At the r2SCAN level, Pt$_5$Mg$_4$Sb$_4$ [No. 160] shows a reflectance (λ = 450 nm) of 41 %, a reflectance (λ = 550 nm) of 38 %, a reflectance (λ = 633 nm) of 46 % and a reflectance (λ = 650 nm) of 46 %.
According to HSE06, a neutral Si vacancy in Sc4SiTe3 [P2/c] (32-atom cell) has a density of states within about 0.4 eV of the Fermi energy of 0.448 states/eV per atom.
At the r2SCAN level, Al$_2$ZrMg [No. 123] shows a ρλ along the worst axis of 17.5 ×10⁻¹⁶ Ω m².
According to r2SCAN, LaAg2IrO6 [P21/c] has a total magnetic moment per atom of 0.00 Bohr magnetons per atom.